DFT (PBEsol) predicts that GaInO3 [C2/m] has a unit cell volume of 230.0 Å³, a number of formula units Z of 4 and a volume per atom of 11.50 Å³.

r²SCAN+rVV10 predicts that GePbSeTe [Pmn2_1] has a unit cell volume of 227.0 Å³, a number of atoms in the cell of 8 and a volume per atom of 28.37 Å³.